DFT results

In the lab, GeO2 (P3121) shows a formation enthalpy of -132.6 kcal/mol (hexagonal). With MS2, we obtain for alpha-quartz GeO2 (P3121) a ΔH_f of -1.71 eV/atom. With hybrid DFT (HSE06), we obtain for the (11-20) surface of MgCdHg2Te4 (R3m) (6.9 Å film) a surface energy of 0.23 J/m^2. With PET-OMat-S (machine-learned potential), we obtain for trigonal Mo2TaCN2 (P3m1, #156) a G_H of 188.3 GPa, a Young's modulus E in the Hill approximation of 476.2 GPa, an elastic stiffness c11 of 582.5 GPa, an elastic stiffness c12 of 199.6 GPa, an elastic stiffness c13 of 194.5 GPa and an elastic stiffness c33 of 702.5 GPa. With r²SCAN+rVV10, we obtain for rhombohedral Ti2PTe2 (R-3m, #166) a Ti 3d electron count per atom (filled states) of 2.9, an E_F-referenced center of mass of the occupied Ti 3d partial DOS of -2.41 eV, a P 3p electron count per atom (filled states) of 3.9, an E_F-referenced center of mass of the occupied P 3p partial DOS of -4.01 eV, a Te 5s electron count per atom (filled states) of 1.8 and an E_F-referenced center of mass of the occupied Te 5s partial DOS of -11.10 eV. Calculations on tetragonal Hf2O2SeS (P4mm, #99) with hybrid DFT (HSE06) yield a computed E_g^dir of 1.80 eV. With mTASK, we obtain for orthorhombic AlIn3YN5 (Imm2, #44) (on the lattice of ScIn3AlN5) a directionally averaged hole effective mass (harmonic mean) of 0.618 m₀. With DFT (r2SCAN), we obtain for tetragonal PtRuZr2Sb2 (I-42d, #122) a Kurtz–Perry effective second-harmonic generation coefficient d_KP of 42.5 pm/V, a maximum second-order NLO coefficient d for co-polarized fundamental and SH waves of 58.0 pm/V and a Miller coefficient of 0.012 pm/V. Calculations on hexagonal Zn6La2Ge3 (P-62m, #189) with DFT (r2SCAN) yield a root mean square atomic displacement (La, ∥ c, 298 K) of 0.074 Å, a 298 K rms displacement ⟨u_⊥c²⟩^(1/2) of lanthanum atoms of 0.077 Å, a root mean square atomic displacement (Zn, ∥ c, 298 K) of 0.123 Å, a 298 K rms displacement ⟨u_⊥c²⟩^(1/2) of zinc atoms of 0.103 Å, a root mean square atomic displacement (Ge, ∥ c, 298 K) of 0.078 Å and a 298 K rms displacement ⟨u_⊥c²⟩^(1/2) of germanium atoms of 0.082 Å. Calculations on orthorhombic AlY2La (Amm2, #38) with DFT (r2SCAN) yield a volume magnetization μ_0M of 0.026 T and a spin polarization at the Fermi level of 0.0 %. Calculations on monoclinic AlBa3Sb2SO8 (Cm, #8) (middle pair) with HSEsol (remark: doubtful: it includes the strain energy of another functional's geometry) yield an energy change ΔE on forming the pair from isolated defects of -1.556 eV. Calculations on Pt(111) (Fm-3m) deposited on MgAl2O4(111) (Fd-3m), lattice match 3 with r²SCAN+rVV10 (remark: this method failed a lab check: work of separation) yield an interface separation energy of 2.42 J/m^2. Calculations on orthorhombic AuPtFe2 (Pmmm, #47) with r²SCAN + SOC yield a magnetic polarization J (spin only) of 1.35 T. With r²SCAN+rVV10, we obtain for glassy TiO2-Ta2O5-Al2O3 (molar ratio 65.8:20.8:13.4) (remark: a learned potential made the glass) a high-frequency dielectric constant ε_∞ of 4.55 and a static dielectric constant (electronic + ionic) of 21.5. With DFT (r2SCAN), we obtain for orthorhombic EuLiO2 (Pnma, #62) a Eu 5d electron count per atom (filled states) of 1.2, an occupied Eu 5d band centre relative to the VBM of -3.00 eV, a Eu 4f electron count per atom (filled states) of 6.2, an occupied Eu 4f band centre relative to the VBM of -1.18 eV, an O 2p electron count per atom (filled states) of 5.0 and an occupied O 2p band centre relative to the VBM of -2.46 eV. Calculations on hexagonal Tb3WO9B (P6_3, #173) with DFT (r2SCAN) (remark: signs depend on the cell's orientation) yield a frequency-doubling coefficient d33 of -1.07 pm/V and a frequency-doubling coefficient d31 of 0.21 pm/V. With DFT (r2SCAN), we obtain for Ta3AlB4 (Pmmm) a ⟨q_Bader⟩(Ta) of 1.03 e, a ⟨q_Bader⟩(Al) of 1.22 e and a ⟨q_Bader⟩(B) of -1.07 e.